First-principles data

* strontium bismuth sulfide SrBi₂S₄ [R3m, no. 160], R3m order with 10% unlike pairs: MS0 (remark: doubtful: it includes the strain energy of another functional's geometry) total energy with respect to the R3̄m configuration with 40% unlike-atom pairs 128.1 meV per atom